DFT results

At the PET-OMAD-S (machine-learned potential) level, the neutral hydrogen interstitial in Ga<sub>5</sub>AlSn in P4/mmm (pure-element reservoirs, 28-atom supercell) shows a defect formation energy of 1.15 eV.

At the r2SCAN+SOC level, a neutral vacancy on the hafnium sublattice in HfTa<sub>5</sub>C<sub>6</sub> in P-3m1 (pure-element reservoirs, 48-atom supercell) (remark: doubtful: it includes the strain energy of another functional's geometry) shows a defect formation energy of 5.90 eV.

At the r2SCAN level, a neutral As vacancy (next to 3 Al and 1 In) in InAl3P2As2 in P3m1 (72-atom cell, from the pure elements) (remark: doubtful) shows a defect formation energy of 4.23 eV.

According to AM05, a neutral vacancy on the titanium sublattice (3-fold site) in Ti<sub>8</sub>CN<sub>4</sub> in R-3m (pure-element reservoirs, 26-atom supercell) (remark: doubtful: it includes the strain energy of another functional's geometry) has a defect formation energy of 3.20 eV.

At the SevenNet-0 (machine-learned potential) level, a neutral copper-on-aluminum antisite defect in Y<sub>3</sub>Cu<sub>2</sub>Al in P4/mmm (pure-element reservoirs, 24-atom supercell) shows a defect formation energy of 0.57 eV.

At the r2SCAN+SOC level, a neutral bismuth-on-silver antisite defect (4-fold site) in Ba<sub>2</sub>YAg<sub>3</sub>Bi<sub>4</sub> in P-4m2 (pure-element reservoirs, 30-atom supercell) (remark: doubtful: it includes the strain energy of another functional's geometry) shows a defect formation energy of -0.12 eV.

According to r2SCAN, a neutral vacancy on the cadmium sublattice in La<sub>23</sub>Pt<sub>7</sub>Cd<sub>4</sub> in P6<sub>3</sub>mc (Cd-rich chemical potentials) has a defect formation energy of 1.87 eV.

According to r2SCAN+SOC, a neutral Rh-on-Te antisite (site 1 of 3) in Rh3PtTe8 in C2/m (36-atom cell, from the pure elements) (remark: doubtful: it includes the strain energy of another functional's geometry) has a defect formation energy of 2.54 eV.

According to r2SCAN, a neutral Ir vacancy in CaIr2Zn4 in I4/mmm (28-atom cell, from the pure elements) has a defect formation energy of 1.98 eV.

According to r2SCAN, the neutral bismuth self-interstitial in BaRhBiO<sub>6</sub> in P312 (pure-element reservoirs, 27-atom supercell) has a defect formation energy of -1.91 eV.

According to WC, a neutral selenium-on-bismuth antisite defect in Bi<sub>2</sub>InSe<sub>4</sub>I in C2/m (pure-element reservoirs, 24-atom supercell) (remark: doubtful: it includes the strain energy of another functional's geometry) has a defect formation energy of 2.23 eV.

At the MACE-MPA-0 (machine-learned potential) level, a neutral gallium-on-aluminum antisite defect (site 3 of 3) in In<sub>3</sub>Ga<sub>2</sub>Al<sub>3</sub>P<sub>8</sub> in Pm (pure-element reservoirs, 32-atom supercell) shows a defect formation energy of 0.39 eV.

At the AM05 level, a neutral vacancy on the gold sublattice in PtPd<sub>9</sub>Au<sub>2</sub> in P4/mmm (pure-element reservoirs, 24-atom supercell) (remark: doubtful: it includes the strain energy of another functional's geometry) shows a defect formation energy of 2.12 eV.

At the r2SCAN level, a neutral vacancy on the calcium sublattice in CaY<sub>2</sub>O<sub>4</sub> in Fd-3m (Ca-rich chemical potentials) shows a defect formation energy of 10.55 eV.

At the r2SCAN level, a neutral vacancy on the cobalt sublattice in ZrCo<sub>3</sub>B<sub>2</sub> in R-3m (18h position, fractional coordinates 0.17, 0.83, 0.53, under cobalt-rich conditions) shows a defect formation energy of 2.22 eV.

According to r2SCAN+SOC, a neutral vacancy on the platinum sublattice (site 1 of 4) in Ca<sub>2</sub>Pt<sub>7</sub>ZnP<sub>3</sub> in I-4m2 (pure-element reservoirs, 26-atom supercell) (remark: doubtful: it includes the strain energy of another functional's geometry) has a defect formation energy of 1.43 eV.

According to PBEsol, a neutral vacancy on the palladium sublattice (site 4 of 5) in ZrPd<sub>14</sub>Sn in P4/mmm (pure-element reservoirs, 32-atom supercell) has a defect formation energy of 1.23 eV.

According to MS0, the neutral silicon self-interstitial in Zr<sub>2</sub>PdSi<sub>2</sub> in P4/mbm (pure-element reservoirs, 40-atom supercell) (remark: doubtful: it includes the strain energy of another functional's geometry) has a defect formation energy of 1.43 eV.

According to r2SCAN+rVV10, a neutral vacancy on the copper sublattice (next to 8 Al and 3 Co) in RuCoCu<sub>2</sub>Al<sub>6</sub> in P3m1 (pure-element reservoirs, 30-atom supercell) has a defect formation energy of 1.45 eV.

At the HSE06 level, a neutral vacancy on the oxygen sublattice (site 4 of 6) in ordered Hf<sub>0.75</sub>Zr<sub>0.25</sub>O<sub>2</sub> in Amm2 (pure-element reservoirs, 24-atom supercell) (remark: doubtful) shows a defect formation energy of 6.26 eV.

According to r2SCAN, a neutral vacancy on the niobium sublattice in NbFe<sub>6</sub>Ge<sub>6</sub> in P6/mmm (Nb-rich chemical potentials) has a defect formation energy of 1.47 eV.

At the r2SCAN+D3(BJ)-ATM level, the neutral scandium self-interstitial in MgY<sub>3</sub>Sc<sub>3</sub>Se<sub>8</sub> in R-3m (pure-element reservoirs, 30-atom supercell) shows a defect formation energy of -0.12 eV.

According to r2SCAN, a neutral F vacancy in BaAlF5 in P212121 (site 4a at 0.11 0.65 0.33, F-rich) has a defect formation energy of 6.98 eV.

At the vdW-DF level, a neutral Te vacancy (2-fold site) in As2Te5 in C2/m (35-atom cell, As-rich) (remark: doubtful: it includes the strain energy of another functional's geometry) shows a defect formation energy of 0.48 eV.